We ran r2SCAN+rVV10 on TlFrCl3 (Fm-3m) and found that its heat of formation is -1.6 eV/atom.
When Ta4Sb (I4/m) is calculated with DFT (r2SCAN), the heat of formation is 0.0 eV/atom.
We ran revPBE+D3 on SmNaP2S6 (P21/c) and found that its heat of formation is -1.0 eV/atom.
We ran DFT-PBEsol on Ca5SrSe6 (C2/m) and found that its heat of formation is -2.0 eV/atom.
We ran rev-vdW-DF2 on CdPb5Se3S3 (P4/mmm) and found that its heat of formation is -0.6 eV/atom.
When Li2Pb3NpSe6 (C2/m) is calculated with r2SCAN+rVV10, the heat of formation is -1.1 eV/atom.
We ran r2SCAN+U+rVV10 on olivine FeMnSiO4 and found that its heat of formation is -2.4 eV/atom.
We ran DFT-PBEsol on SrClI (P4/nmm) and found that its heat of formation is -2.3 eV/atom.
When Hf6Pd7Al16 (Fm-3m) is calculated with DFT (r2SCAN), the heat of formation is -0.8 eV/atom.
We ran PET-MAD-S 1.6 (machine-learned potential) on AgBaCl6 (R-3m) and found that its heat of formation is -1.2 eV/atom.
We ran r2SCAN+U on CuTlCs2F6 (I4/mmm) and found that its heat of formation is -2.4 eV/atom.
We ran DFT (r2SCAN) on GaTi2Ge3 (Amm2) and found that its heat of formation is -0.5 eV/atom.